{"compound": "tetragonal Fr5CuPoO2", "space_group": "P4/mmm, #123", "method": "r²SCAN+rVV10", "field gradient Vzz (O) [×10²¹ V/m²]": 5.66, "field gradient's asymmetry (O)": 0.00, "quadrupole coupling size (O) [MHz]": 3.51, "highest NQR line (O) [MHz]": 1.05}
{"compound": "triclinic Eu3NpO7", "space_group": "P-1, #2", "system": "Mössbauer hyperfine parameters of 151Eu", "method": "DFT-r2SCAN", "mean isomer shift against EuF3 [mm/s]": -3.2}